Within DFT (r2SCAN), CTi<sub>2</sub>Zn (#166) is found to have an unscreened plasma frequency of 3.61 eV, a root mean square (RMS) electron velocity on the Fermi surface of 3.37 ×10⁵ m/s, a ρλ of 14.5 ×10⁻¹⁶ Ω m², a min. plasma freq. of 3.06 eV, a largest principal value of ω<sub>p</sub> of 3.86 eV and a product of resistivity and electron mean free path along the most favourable axis of 12.4 ×10⁻¹⁶ Ω m².

Within DFT (r2SCAN), Nb4CN (C2/m) is found to have an average net Bader charge per Nb atom of 0.91 e, an average net Bader charge per C atom of -1.87 e and an average net Bader charge per N atom of -1.75 e.

Within DFT (r2SCAN), Ge<sub>3</sub>LuNi (#65) is found to have a calculated E<sub>gap</sub> of 0.00 eV.

Cl<sub>2</sub>GeO (#52) was studied in r²SCAN+rVV10, where its VB1–VB2 splitting equals 0.00 eV.